Simulation summary

When WO3 [Cmcm] is calculated with PBE, the unit cell volume (16 atoms) is 230.1 Å³.
When ZrTi6N7 [R-3m] is calculated with GFN1-xTB (tight binding), the unit cell volume (hexagonal axes, Z = 3) is 387.0 Å³.
When CoFeAlS4 [P4_122] is calculated with r2SCAN, the volume of the unit cell is 465.6 Å³ and the number of formula units Z is 4.
We ran r2SCAN+U on CsFeSbF6 [P1] and found that its volume of the unit cell is 170.1 Å³ and its number of atoms in the cell is 9.
When CeNb4Ru5 [P4/m] is calculated with r2SCAN, the unit-cell volume is 167.0 Å³ and the number of atoms in the cell is 10.
When PdAu3 [I4/mmm] is calculated with LDA, the cell volume V (Z = 2) is 127.8 Å³.
We ran PBEsol on VWAl [I4mm] and found that its unit cell volume (6 atoms) is 87.33 Å³.
We ran r2SCAN+U on CsWF6 [C2/c] and found that its conventional cell volume is 606.1 Å³ and its number of formula units Z is 4.
We ran r2SCAN on Sc4GaBiO [Cmcm] and found that its volume of the conventional unit cell is 555.2 Å³, its number of formula units Z is 4 and its volume per atom is 19.83 Å³.
We ran r2SCAN on Zr2Sb [I4/mmm] and found that its volume of the unit cell is 272.3 Å³ and its number of formula units Z is 4.
When Ti4NiZn [P4/mmm] is calculated with PBEsol, the volume of the unit cell is 89.41 Å³ and the number of atoms in the cell is 6.
When CdAuSb [P4/nmm] is calculated with r2SCAN+rVV10, the cell volume is 148.7 Å³ and the number of atoms in the cell is 6.
When InGa2P2As [Imm2] is calculated with LDA, the cell volume V is 267.2 Å³ and the number of atoms in the cell is 12.
When Ba3Sn2O7 [I4/mmm] is calculated with rigid-ion Morse (force field), the cell volume V (Z = 2) is 369.9 Å³.
When LaAuAl [P6_3/mmc] is calculated with r2SCAN, the cell volume V is 146.3 Å³ and the number of formula units Z is 2.
We ran PET-OMAD-S (machine-learned potential) on LiMgSeCl [R3m] and found that its volume of the conventional unit cell (hexagonal axes) is 287.4 Å³ and its number of formula units Z is 3.
We ran PET-OMAD-S (machine-learned potential) on ordered Mg0.4Cd0.6Te [R3m] and found that its volume of the conventional unit cell (hexagonal axes) is 1016 Å³ and its number of atoms in the cell is 30.
We ran rev-vdW-DF2 on ZrNBr [Pmmn] and found that its cell volume V is 129.7 Å³ and its number of formula units Z is 2.
When antiperovskite La3InN [Pm-3m] is calculated with CHGNet 0.3.0 (machine-learned potential), the cell volume is 136.8 Å³ and the number of formula units Z is 1.
When CoPt2Si6 [Immm] is calculated with r2SCAN, the cell volume (Z = 2) is 264.1 Å³ and the volume per atom is 14.67 Å³.
We ran r2SCANh on TiTaO4 [C2/m] and found that its unit cell volume (24 atoms) is 266.6 Å³.
We ran PBEsol on CaLaSn6 [P4/mmm] and found that its unit cell volume is 208.9 Å³ and its number of formula units Z is 1.
We ran SevenNet-l3i5 (machine-learned potential) on GeZrTi2O8 [P422] and found that its unit cell volume (12 atoms) is 122.4 Å³.
When Ba2TiSnO6 [P4/mmm] is calculated with r2SCAN, the cell volume is 134.7 Å³, the number of formula units Z is 1 and the volume per atom is 13.47 Å³.